Calculated properties

Task: estimate the PET-OMat-S (machine-learned potential) result for HfVO4 (Cmmm).
Answer: cell volume 138.4 Å³ and number of formula units Z 2

Task: estimate the r²SCAN result for K3Ba2RuO6 (C2/m).
Answer: cell volume (24 atoms) 423.1 Å³ and volume per atom 17.63 Å³

Task: estimate the PET-OMat-S (machine-learned potential) result for wurtzite ZnTe (P63mc).
Answer: cell volume 118.3 Å³ and number of formula units Z 2

Q: What does GGA-PBE give for Li2EuAu2 (P-3m1)?
A: The cell volume (5 atoms) is 118.2 Å³.

Q: What does r²SCAN give for BeZn3Se2S2 (Cmm2)?
A: The cell volume (Z = 2) is 314.8 Å³.

Task: estimate the GGA-PBEsol result for Co7Ni2 (P-31m).
Answer: cell volume 93.51 Å³ and number of atoms in the cell 9

Task: estimate the GGA-PBEsol result for B5N2P2As (Imm2).
Answer: cell volume (20 atoms) 188.7 Å³ and volume per atom 9.436 Å³

Q: What does GGA-PBEsol give for Cu5In (P-62m)?
A: The cell volume is 77.06 Å³, the number of atoms in the cell is 6 and the volume per atom is 12.84 Å³.

Task: estimate the SevenNet-l3i5 (machine-learned potential) result for CdGe2Te3 (P-3m1).
Answer: cell volume (Z = 1) 165.8 Å³ and volume per atom 27.63 Å³

Q: What does r²SCAN give for Al4NP2Sb (Ima2)?
A: The cell volume (32 atoms) is 619.0 Å³ and the volume per atom is 19.34 Å³.

Task: estimate the r²SCAN result for zinc-blende GaP (F-43m).
Answer: cell volume (8 atoms) 161.9 Å³ and volume per atom 20.24 Å³

Q: What does PET-MAD-S 1.6 (machine-learned potential) give for Zr4Ta4SiGe3 (Amm2)?
A: The cell volume (24 atoms) is 446.0 Å³.